Compound	Space group	Theory	Result
monoclinic zirconium tetrachloride	P2/c	DFT (LDA)	unit cell volume 247.1 Å³; number of atoms in the cell 10
monoclinic Au₈AgSi₂	C2/m	PET-OMAD-S (machine-learned potential)	cell volume 366.5 Å³; number of atoms in the cell 22
monoclinic CoInCu₄	Pm	DFT (PBEsol)	unit-cell volume 76.35 Å³; number of formula units Z 1; volume per atom 12.72 Å³
monoclinic In₂Ga₂SSe₃	Pm	rVV10	volume of the conventional unit cell 217.9 Å³; number of formula units Z 1
tetragonal Zn₄S₂SeTe	I4̄2m	DFT (LDA)	cell volume 337.8 Å³; number of atoms in the cell 16
rhombohedral CdFCl	R3̄m	HSE06+D3(BJ)	volume of the unit cell (hexagonal axes, Z = 6) 335.1 Å³; volume per atom 18.62 Å³
triclinic ZnFe₅O₉	P1̄	r2SCAN+U	unit-cell volume (30 atoms) 303.9 Å³
La3Al15Zr5O37	Cc	hybrid DFT (HSE06)	unit cell volume 2658 Å³; number of formula units Z 4
Cu2Sc3S3	I4/mmm	DFT (r2SCAN)	volume of the unit cell (Z = 2) 269.8 Å³
Ag2MnTeO6	R3	r2SCAN+U	cell volume (hexagonal axes, Z = 3) 382.5 Å³
orthorhombic Ba₂SrY	Pmmm	DFT (LDA)	cell volume 171.8 Å³; number of atoms in the cell 4; volume per atom 42.94 Å³
orthorhombic Sr₃InGaSn₂	Imm2	DFT (r2SCAN)	volume of the conventional unit cell (14 atoms) 456.2 Å³
alpha-tin	-	DFT (LDA)	unit cell volume (8 atoms) 271.7 Å³
orthorhombic Eu₂SeTe	Pmmn	PET-OMat-S (machine-learned potential)	cell volume V 255.9 Å³; number of formula units Z 2
OsGe	P213	PET-MAD-S 1.6 (machine-learned potential)	conventional cell volume 118.6 Å³; number of atoms in the cell 8; volume per atom 14.82 Å³
MgSnO3	Pnma	DFT (PBE)	cell volume V (20 atoms) 227.9 Å³
monoclinic Li₂SnGeSe₃S	Cm	BEEF-vdW	unit cell volume 398.7 Å³; number of atoms in the cell 16; volume per atom 24.92 Å³
cubic Na₂YAuCl₆	Fm3̄m	SevenNet-0 (machine-learned potential)	unit cell volume (40 atoms) 1217 Å³
MgCdTe2	C2/m	DFT (PBEsol)	conventional cell volume 424.2 Å³; number of formula units Z 4; volume per atom 26.51 Å³
monoclinic ordered GaP₀.₅Sb₀.₅	C2/m	DFT (PBEsol)	cell volume (8 atoms) 157.5 Å³
infinite-layer SrCuO2	P4/mmm	mBEEF	unit cell volume (4 atoms) 54.07 Å³
orthorhombic FeCo₂B	Pnma	MACE-MPA-0 (machine-learned potential)	conventional cell volume 152.9 Å³; number of atoms in the cell 16
NbMo5W3	Imm2	DFT (r2SCAN)	unit cell volume 288.0 Å³; number of formula units Z 2; volume per atom 16.00 Å³
monoclinic MnAsO₂At	P2₁/m	DFT (r2SCAN)	volume of the unit cell (Z = 2) 188.0 Å³